Task: estimate the PET-MAD-S 1.6 (machine-learned potential) result for Al$_2$CS (R3m, No. 160).
Answer: volume of the unit cell (hexagonal axes) 184.1 Å³, number of atoms in the cell 12 and volume per atom 15.34 Å³

Task: estimate the r2SCAN result for Sn$_2$Ge$_3$Si$_3$ (P3m1, No. 156).
Answer: volume of the unit cell 196.7 Å³, number of formula units Z 1 and volume per atom 24.59 Å³

Task: estimate the PET-MAD-S 1.6 (machine-learned potential) result for SrMgSi$_3$ (I$\bar{4}$m2, No. 119).
Answer: volume of the unit cell 208.0 Å³ and number of formula units Z 2

Q: What does WC give for MgTe (F-43m)?
A: The volume of the unit cell (Z = 4) is 267.0 Å³.

Task: estimate the PET-OMat-S (machine-learned potential) result for NaPrO$_2$ (I4$_1$/amd, No. 141).
Answer: volume of the unit cell (16 atoms) 258.9 Å³

Q: What does revPBE give for cotunnite-type tin dichloride (Pnma, No. 62) (remark: it relaxed far from the starting structure)?
A: The volume of the unit cell (Z = 4) is 535.8 Å³ and the volume per atom is 44.65 Å³.

Q: What does PBE+D3(BJ) give for CuSnO2 (P4mm)?
A: The volume of the unit cell is 62.18 Å³ and the number of atoms in the cell is 4.

Q: What does r2SCAN give for Ra3Sc2IrO9 (P-3m1)?
A: The volume of the unit cell (30 atoms) is 450.3 Å³.

Task: estimate the PBEsol result for Sr$_8$N$_4$O (F$\bar{4}$3m, No. 216).
Answer: volume of the unit cell 1271 Å³ and number of atoms in the cell 52

Task: estimate the PET-OMat-S (machine-learned potential) result for Fe3Co2Pt6Ni (Amm2).
Answer: volume of the unit cell (Z = 2) 315.6 Å³

Task: estimate the r2SCAN result for MgAl$_2$Cl$_6$ (R$\bar{3}$, No. 148).
Answer: volume of the unit cell (hexagonal axes) 723.1 Å³, number of formula units Z 3 and volume per atom 26.78 Å³

Task: estimate the PBEsol result for HfAg$_2$In (F$\bar{4}$3m, No. 216).
Answer: volume of the unit cell 299.5 Å³ and number of formula units Z 4

Task: estimate the r2SCAN result for Al$_7$N$_5$ (P3m1, No. 156).
Answer: volume of the unit cell 142.6 Å³ and number of formula units Z 1

Task: estimate the r²SCAN+rVV10 result for ZnMoSeO$_6$ (P2$_1$2$_1$2, No. 18).
Answer: volume of the unit cell (18 atoms) 220.5 Å³

Task: estimate the r2SCAN result for SrNi$_2$Si (R$\bar{3}$m, No. 166).
Answer: volume of the unit cell (hexagonal axes, Z = 3) 219.4 Å³

Q: What does r²SCANh give for K$_4$TaNb$_3$O$_8$F$_8$ (P2/c, No. 13)?
A: The volume of the unit cell is 740.2 Å³ and the number of atoms in the cell is 48.

Q: What does PBE give for Sc$_2$O$_2$Se (I4/mmm, No. 139)?
A: The volume of the unit cell is 150.7 Å³ and the number of formula units Z is 2.

Task: estimate the r2SCAN result for Ag$_8$SbAs$_2$ (C2/m, No. 12).
Answer: volume of the unit cell (Z = 2) 433.2 Å³

Task: estimate the PBE result for Y$_3$Sc$_2$AlN$_6$ (P3m1, No. 156).
Answer: volume of the unit cell (Z = 1) 151.4 Å³

Q: What does PET-MAD-S 1.6 (machine-learned potential) give for Ti$_3$Mo$_5$N$_8$ (Pmm2, No. 25)?
A: The volume of the unit cell is 158.9 Å³, the number of atoms in the cell is 16 and the volume per atom is 9.929 Å³.

Task: estimate the r2SCAN result for carborundum (P4$_2$/mnm, No. 136).
Answer: volume of the unit cell (Z = 4) 86.08 Å³ and volume per atom 10.76 Å³

Q: What does PET-OMat-S (machine-learned potential) give for CdHgSTe (R3m, No. 160)?
A: The volume of the unit cell (hexagonal axes) is 378.8 Å³ and the number of atoms in the cell is 12.

Task: estimate the r2SCAN result for hcp Ru (P63/mmc).
Answer: volume of the unit cell 26.98 Å³, number of atoms in the cell 2 and volume per atom 13.49 Å³

Q: What does PBEsol give for ordered Ba$_{0.8}$Ca$_{0.2}$Te (R$\bar{3}$m, No. 166)?
A: The volume of the unit cell (hexagonal axes) is 1186 Å³, the number of atoms in the cell is 30 and the volume per atom is 39.53 Å³.